Calculated properties

1. tetragonal CuO2Sr: r2SCAN E_f -1.93 eV per atom